Formula  Space group  Theory  Result
Rb4VTe4  P42/nmc  r²SCAN+rVV10  magnitude of e²qQ/h at the V site 6.85 MHz; highest nuclear quadrupole resonance frequency of vanadium 1.47 MHz; zz component of the Te electric-field-gradient tensor in its principal axis system 9.85 ×10²¹ V/m²; asymmetry parameter of the electric field gradient at Te 0.58
NaCo2CrF8  Cmmm  r²SCAN+U  magnitude of e²qQ/h at the Co site 97.5 MHz; highest nuclear quadrupole resonance frequency of cobalt 20.8 MHz; zz component of the Cr electric-field-gradient tensor in its principal axis system 2.83 ×10²¹ V/m²; asymmetry parameter of the electric field gradient at Cr 0.19; magnitude of e²qQ/h at the Cr site 10.3 MHz; highest nuclear quadrupole resonance frequency of chromium 5.17 MHz
RuNb2Si2  P4/mbm, #127  r²SCAN  magnitude of e²qQ/h at the Ru site 7.26 MHz; highest nuclear quadrupole resonance frequency of ruthenium 2.18 MHz; zz component of the Si electric-field-gradient tensor in its principal axis system 2.72 ×10²¹ V/m²; asymmetry parameter of the electric field gradient at Si 0.67
LiCrVP2O10H2  P1, #1  r²SCAN+U  magnitude of e²qQ/h at the Cr site 2.10 MHz; highest nuclear quadrupole resonance frequency of chromium 1.18 MHz; zz component of the V electric-field-gradient tensor in its principal axis system 7.18 ×10²¹ V/m²; asymmetry parameter of the electric field gradient at V 0.56; magnitude of e²qQ/h at the V site 9.03 MHz; highest nuclear quadrupole resonance frequency of vanadium 1.87 MHz
PdCuLiF6  Pc, #7  r²SCAN+U  magnitude of e²qQ/h at the Cu site 130 MHz; highest nuclear quadrupole resonance frequency of copper 65.4 MHz
Ga3CoLa3Si2  P-62m, #189  r²SCAN  magnitude of e²qQ/h at the Co site 64.2 MHz; highest nuclear quadrupole resonance frequency of cobalt 13.8 MHz; zz component of the Ga electric-field-gradient tensor in its principal axis system -7.62 ×10²¹ V/m²; asymmetry parameter of the electric field gradient at Ga 0.08; magnitude of e²qQ/h at the Ga site 31.5 MHz; highest nuclear quadrupole resonance frequency of gallium 15.8 MHz
BiAu2BaP  P21/m, #11  r²SCAN+rVV10  magnitude of e²qQ/h at the Bi site 665 MHz; highest nuclear quadrupole resonance frequency of bismuth 110 MHz; zz component of the P electric-field-gradient tensor in its principal axis system -3.58 ×10²¹ V/m²; asymmetry parameter of the electric field gradient at P 0.20
NbTe4Br  C2/c, #15  r²SCAN+rVV10  magnitude of e²qQ/h at the Br site 160 MHz; highest nuclear quadrupole resonance frequency of bromine 80.2 MHz